When La6P2NTe3 (C2/m) is calculated with r²SCAN+rVV10, the ωp is 2.98 eV, the root-mean-square Fermi velocity is 4.55 ×10⁵ m/s, the bulk resistivity × electron mean free path is 26.2 ×10⁻¹⁶ Ω m², the smallest intraband plasma frequency is 2.02 eV, the ħω_p (max) is 3.36 eV and the resistivity scaling figure of merit ρλ for the best axis is 20.6 ×10⁻¹⁶ Ω m².
When C6H4ClNO3 (P2_1/c) is calculated with r²SCAN+rVV10, the zz component of the N electric-field-gradient tensor in its principal axis system is -3.48 ×10²¹ V/m², the asymmetry parameter η of the N EFG tensor is 0.84, the unsigned quadrupole coupling constant (QCC) of N is 1.72 MHz, the highest NQR transition frequency for N is 1.65 MHz, the zz component of the Cl electric-field-gradient tensor in its principal axis system is 36.4 ×10²¹ V/m² and the asymmetry parameter η of the Cl EFG tensor is 0.14.
We ran r²SCAN+rVV10 shifted to the HSE06 gap on YHBrCl (P-6m2) and found that its long-wavelength index of refraction is 2.02, its ε_inf is 4.06, its RI at 589 nm is 2.07, its zero-frequency electronic birefringence Δn(0) is 0.090, its Δn at 589 nm is 0.105 and its Vd is 28.
When valence-band holes in Y2ScIn3Te6 (C2/m) is calculated with HSE06 + spin-orbit coupling, the thermoelectric power at 300 K and a carrier density of 1e+18 cm⁻³ is 9 uV/K, the thermoelectric power at 300 K and a carrier density of 1e+19 cm⁻³ is 63 uV/K and the thermoelectric power at 300 K and a carrier density of 1e+20 cm⁻³ is 24 uV/K.
When NaBaInSe3 (Cmcm) is calculated with r²SCAN+rVV10, the formation energy per atom is -1.43 eV/atom.
We ran r²SCAN with HSE06 band edges on interstitial H in cotunnite-type CaH2 (Pnma) (in the growth that favours it most) and found that its formation energy ΔEf with the Fermi level at the center of the bandgap is 1.62 eV.
When Y6Al2ON (Fm-3m) is calculated with r²SCAN (remark: metallic, and in good metals electrons carry most of the heat), the Pugh's ductility index (B/G) is 1.39, the longitudinal speed of sound is 6.10 km s⁻¹, the vt is 3.70 km s⁻¹, the average sound speed v_avg is 4.08 km s⁻¹, the Debye temperature (ΘD) is 438 K and the minimum lattice thermal conductivity is 0.98 W/m·K.
We ran r²SCAN+rVV10 on amorphous Si92H8 (density 2.207 g/cm³) (remark: a learned potential made the glass; this method failed its lab check; its conductivities tend to be low) and found that its AF thermal conductivity at 300 K is 0.718 W/m·K and its thermal diffusivity α at 300 K is 0.434 mm²/s.
We ran r²SCAN+rVV10 on ScAu (Pm-3m) and found that its magnetic moment per atom is 0.00 Bohr magnetons per atom.
When PdPt6Zn2 (C2/m) is calculated with r²SCAN, the elastic stiffness C11 is 303 GPa, the elastic stiffness C12 is 194 GPa, the elastic stiffness C13 is 175 GPa, the elastic stiffness C22 is 292 GPa, the elastic stiffness C23 is 177 GPa and the elastic stiffness C33 is 340 GPa.
When Al6Te2Se3S (P3m1) is calculated with rev-vdW-DF2, the electron effective mass m* is 0.41 m0.
When a MoSi2N4/ZrSeS van der Waals heterostructure is calculated with r²SCAN+rVV10, the interlayer binding energy is 16.65 meV/Å², the interfacial distance is 3.282 Å and the interfacial dipole shift is -0.104 eV.
When a GaAs channel with an a-Hf0.8Al0.2O1.9 dielectric is calculated with r²SCAN with hybrid band edges (remark: a learned potential made the glass; this method failed its lab check), the electron tunneling barrier is 2.229 eV and the hole tunneling barrier is 2.929 eV.
When copper hopping between interstitial positions in zinc-blende gallium arsenide (q = +1) is calculated with HSE, the migration energy barrier for 3D percolation is 0.21 eV.
We ran r²SCAN + spin-orbit coupling on valence-band holes in BiTa2O6F (Imma) and found that its maximum S²σ/τ at 300 K is 17 ×10¹⁰ W/(m K² s), its maximum S²σ/τ at 600 K is 24 ×10¹⁰ W/(m K² s) and its maximum S²σ/τ at 900 K is 27 ×10¹⁰ W/(m K² s).
When Ca3PN3 (P4/mmm) is calculated with HSE, the formation energy per atom is -0.62 eV/atom.